formula  symmetry  case  functional  result
Bi3ScSe6  P21/m  -  HSE06 + spin-orbit coupling  undoped Seebeck coefficient (best conducting, 300 K) -818 μV/K; undoped Seebeck coefficient (best conducting, 600 K) -487 μV/K; undoped Seebeck coefficient (best conducting, 900 K) -358 μV/K; undoped Seebeck coefficient (second, 300 K) 543 μV/K; undoped Seebeck coefficient (second, 600 K) -70 μV/K; undoped Seebeck coefficient (second, 900 K) -5 μV/K
HfV6Ge6  P6/mmm  -  r2SCAN  field gradient Vzz (Hf) -7.08 ×10²¹ V/m²; field gradient's asymmetry (Hf) 0.00; quadrupole coupling size (Hf) 577 MHz; highest NQR line (Hf) 124 MHz; field gradient Vzz (V) -6.25 ×10²¹ V/m²; field gradient's asymmetry (V) 0.69
NbMnCo  Imma  -  r2SCAN  resistivity times mean free path along worst axis 11.8 ×10⁻¹⁶ Ω m²
Ba24Sr5  Cm  -  r2SCAN  electrons per atom (filled shells, Ba 5p) 6.0; band centre from the Fermi level (filled shells, Ba 5p) -14.72 eV
ErNiC2  Amm2  -  r2SCAN  mean Bader charge (Er) 1.81 e; mean Bader charge (Ni) 0.12 e; mean Bader charge (C) -0.96 e
CaNiSn3  I4mm  -  MS-B86bl  density of states within about 0.2 eV of the Fermi level 0.323 states/eV per atom
ScZrIn  I4mm  (100) surface, 4.9 Å film  r2SCAN  work function 3.30 eV
Ba4Cu2Au  P-1  C2/m-ordered  HSE06  density of states within about 0.4 eV of the Fermi level 0.650 states/eV per atom